Simulation summary

- RuMgLa2Ba (#123): r2SCAN meta-GGA Ba-5d N(E_F) per eV per Ba atom 1.06, La-5d N(E_F) per eV per La atom 0.60, La-4f N(E_F) per eV per La atom 0.067, Ru-4d N(E_F) per eV per Ru atom 0.29
- CsRb2CdBr5 (I4/mcm): r2SCAN+rVV10 m* of holes parallel to the (001) plane 6.4 m_0, effective mass of holes in the c direction 3.0 m_0
- IrCo14La3 (#189): r2SCAN with spin-orbit coupling in second variation r2SCAN m_orb at the site with the largest local moment 0.087 μB
- Y4N2Te2Se (#12): r2SCAN meta-GGA conduction-band Fröhlich electron–phonon coupling constant 1.68, binding energy of the electron polaron 45 meV, electron-polaron mass m_pol 0.77 m_0, Frohlich coupling strength for holes 1.38, hole polaron binding energy 37 meV, polaron mass for holes 0.48 m_0
- LiCuZnTe2 (P-4m2), (100) surface: r2SCAN meta-GGA E_surf 0.29 J/m^2
- CsH (Pm-3m): DFT (PBEsol) (remark: without LO-TO splitting) highest-frequency Γ mode without LO–TO splitting 364 cm-1
- MnTaGe (#189): r2SCAN meta-GGA average DOS within approximately ±0.2 eV of the Fermi level 0.541 states/eV per atom, spin polarisation near the Fermi level 1.74 %, largest single-site spin moment (m_max) 3.302 μB
- Cr2NiO4 (#141): r2SCAN+U and HSE06 low-frequency dielectric constant 9.4
- K2Cs2TeO5 (#136): r2SCAN meta-GGA Cs RMS displacement per axis at 298 K 0.143 Å, K RMS displacement per axis at 298 K 0.122 Å, Te RMS displacement per axis at 298 K 0.090 Å, O RMS displacement per axis at 298 K 0.128 Å
- Na2Zn(SeO4)2·2H2O (#2): r2SCAN meta-GGA average phonon frequency of the Na atoms 159 cm-1, average phonon frequency of the Zn atoms 160 cm-1, average phonon frequency of the H atoms 1690 cm-1, average phonon frequency of the Se atoms 334 cm-1, average phonon frequency of the O atoms 441 cm-1
- VCaO3 (#2): r2SCAN+U shifted to the HSE06 gap calculated absorption onset energy minus bandgap 0.22 eV, threshold energy for direct absorption of 10 per micrometer 2.68 eV, direct absorption coefficient at 589 nm 2.4 per μm, ideal PCE at 0.5 μm absorber thickness (direct transitions only) 21.2 %
- Sr3As2 (100) surface (#71), 6.8 Å film: r2SCAN meta-GGA ⟨d_NN⟩ 3.007 Å, height difference between the highest and lowest nuclei in the film 4.725 Å, separation of the closest pair of atoms 2.938 Å
- Al6Ag6Ca (#71): r2SCAN meta-GGA C11 137 GPa, C12 59.2 GPa, C13 61.3 GPa, C22 181 GPa, C23 47.1 GPa, C33 155 GPa
- Ni5O6 (#12): r2SCAN meta-GGA modulus of rigidity (G) 86 GPa, Young's modulus (Y) 220 GPa
- a-Si0.42Te0.31Ge0.27: r2SCAN+rVV10 (remark: a learned potential made the glass; this method failed its lab check; its conductivities tend to be low) Allen–Feldman thermal conductivity κ_AF at 300 K 0.188 W m-1 K-1, thermal diffusivity coefficient at 300 K 0.136 mm²/s
- fluorite-type SrCl2, -1.6% uniaxial strain along [110]: MACE-MPA-0+D3(BJ) (machine-learned potential) (remark: without LO-TO splitting) highest-frequency Γ mode without LO–TO splitting 185 cm-1
- HgCu2SiSe4 (#31): r2SCAN meta-GGA low-frequency dielectric constant 15.3
- LiOH·H2O (C2/m): r2SCAN+rVV10 and r2SCAN conduction-band Fröhlich electron–phonon coupling constant 1.98, binding energy of the electron polaron 211 meV, electron-polaron mass m_pol 0.81 m_0, Frohlich coupling strength for holes 5.82, ⟨ħω_LO⟩ 104 meV
- CoMoNb6 (#139): r2SCAN meta-GGA colour parameter L* 84, CIELAB a* 0.00, CIELAB b* 4, colour coordinate C* (CIELAB) 4
- Al8Co3BeO16 (#186): r2SCAN+U D_calc 4.23 g/cc, formation energy with respect to competing phases 8 meV/atom
- TaMn4Os (F-43m): PET-OMat-S (machine-learned potential) enthalpy of formation -0.18 eV per atom
- CaTlBr3 (P21/m), sheet, 1 layer: HISS+SOC E_vac − E_CBM 2.59 eV
- Ta2MgO6 (#60), interstitial oxygen: r2SCAN with HSE06 band edges emission linewidth at 300 K for electron capture by the +1 charge state 0.77 eV
- Ir2Ba2Ge2B (#12): r2SCAN meta-GGA spectral reflectance R(λ) at 450 nm 39 %, spectral reflectance R(λ) at 550 nm 34 %, spectral reflectance R(λ) at 633 nm 38 %, spectral reflectance R(λ) at 650 nm 38 %
- Y4SiBiSe2 (#10): r2SCAN+rVV10 density of states at the Fermi level with spin-orbit coupling 0.25 per eV per atom
- Hf3Ba2O8 (#12), potassium atom occupying a barium lattice site: r2SCAN with HSE06 band edges zero-phonon energy for electron capture at a centre of charge 0 4.53 eV, relaxation energy for electron capture in charge state 0 1.41 eV, average phonon energy for electron capture in charge state 0 49 meV, lower-bound Huang-Rhys factor for capture of an electron by the defect with charge 0 28.7, classical electron capture barrier for charge state 0 1.74 eV, PL peak position for radiative electron capture by the 0 charge state 3.13 eV
- BaAuGaGe2 (I-4m2): r2SCAN meta-GGA atomic volume 22.8 Å^3/atom
- Mg6In2N (P4/mmm): r2SCAN meta-GGA atomic volume 19.1 Å^3/atom
- Zr3Co2RhGa3 (P-62m): r2SCAN meta-GGA Drude plasma energy ħΩ_p 2.78 eV, v_F,rms 2.81 ×10⁵ m/s, resistivity–mean free path product (ρλ) 18.7 ×10⁻¹⁶ Ω m², minimum plasma frequency 2.33 eV, largest principal plasma frequency 3.52 eV, ρλ product along the best axis 12.0 ×10⁻¹⁶ Ω m²
- CuPt4Y2Ge3 (#115): r2SCAN meta-GGA free-carrier plasma energy without interband screening 4.26 eV, lowest bare plasma energy over all polarisations 3.15 eV, energy of the lowest plasmon mode 15.22 eV, plasmonic FOM (−Re ε/Im ε) at 633 nm 0.26, solar absorptance of an opaque sample 44 %, daylight transmittance of a 10 nm film 36 %
- Ga3AlN4 (P-43m), interstitial H, in the growth that favours it most: r2SCAN with HSE06 band edges formation energy (charge +1, Fermi level at VBM) 0.06 eV, formation energy (charge -1, Fermi level at VBM) 5.66 eV
- RhNb4C2 (#63): r2SCAN meta-GGA atomic volume 14.0 Å^3/atom